First-principles data

crystal  space group  case  functional  remark  result
Li₃YSe₃  R3̄  -  r2SCAN meta-GGA  -  principal EFG component V_zz at the Se site 3.09 ×10²¹ V/m²; (V_xx − V_yy)/V_zz at the Se site 0.86
Mn₂CoPt₂Ni  P4mm  -  DFT (PBEsol)  not the ground state  atomic volume 13 Å3/atom
Cu₂AlTeSe₂  Cmc2₁  -  r2SCAN meta-GGA  -  ħω_p 2.37 eV; root-mean-square Fermi velocity 3.07 ×10⁵ m/s; ρλ 28.5 ×10⁻¹⁶ Ω m²; ω_p,min 1.92 eV; maximum plasma frequency 2.86 eV; ρ_0λ along the best axis 20.0 ×10⁻¹⁶ Ω m²
PbSi₅  C2/m  +2.4% (001) biaxial strain, out-of-plane dimension fixed  HSE06 hybrid DFT  -  calculated bandgap energy 0.6 eV
SrCu2P2  I4/mmm  -  r2SCAN meta-GGA  -  DOS at the Fermi level 0.21 per eV per atom
C₁₄H₁₅NO₇  P2₁  -  HSE06 hybrid DFT  -  calculated lowest direct bandgap 3.67 eV; calculated electronic band gap E_g with SOC included 3.67 eV
Y₄FeGa₆Ge₆  Im3̄m  -  r2SCAN meta-GGA  -  formation energy -0.5 eV atom⁻¹
LiScO₂  I4₁/amd  Zr substitutional on Sc (Zr_Sc)  r2SCAN with HSE06 band edges  further charges may be stable  free-to-bound emission linewidth at 300 K (hole capture in charge state 0) 0.70 eV
Sr₁₆FeV₇O₃₂  P4/mmm  -  r2SCAN+U  -  formation energy -3.0 eV atom⁻¹
In₂AlAs₃  I4̄m2  conduction electrons  HSE06 + SOC  -  maximum PF/τ at 300 K 1.0 ×10¹⁰ W/(m K² s); maximum PF/τ at 600 K 2.8 ×10¹⁰ W/(m K² s); maximum PF/τ at 900 K 6.8 ×10¹⁰ W/(m K² s)
Y₂PdAu₃Ga₄  P4̄m2  in the Y₂PdCu₃Ga₄ lattice  AM05  -  N(E) within ~0.2 eV of E_F 0.439 states/eV per atom
TiCrIrAl  F-43m  -  r2SCAN + SOC  -  μ_orb of Ti (spins ∥ [1 1̄ 1]) -0.008 μB; μ_orb of Ir (spins ∥ [1 1̄ 1]) 0.011 μB